{"compound": "V5W2Mo5", "space_group": "C2/m", "method": "r²SCAN", "400–700 nm absorption cross section per volume of a sphere in water in the small-particle limit [μm²/μm³]": 10, "700–1350 nm absorption cross section per volume of a sphere in water in the small-particle limit [μm²/μm³]": 3.8}
{"compound": "InZnYb", "space_group": "P63/mmc, hexagonal", "method": "r²SCAN", "400–700 nm absorption cross section per volume of a sphere in water in the small-particle limit [μm²/μm³]": 24, "700–1350 nm absorption cross section per volume of a sphere in water in the small-particle limit [μm²/μm³]": 4.7}
{"compound": "Ga2AuTi2", "space_group": "P4/mbm, tetragonal", "method": "r²SCAN", "400–700 nm absorption cross section per volume of a sphere in water in the small-particle limit [μm²/μm³]": 13, "700–1350 nm absorption cross section per volume of a sphere in water in the small-particle limit [μm²/μm³]": 5.0}
{"compound": "ZrTeSeS", "space_group": "P21/m, monoclinic", "method": "r2SCAN+rVV10", "400–700 nm absorption cross section per volume of a sphere in water in the small-particle limit [μm²/μm³]": 8.9, "700–1350 nm absorption cross section per volume of a sphere in water in the small-particle limit [μm²/μm³]": 1.7}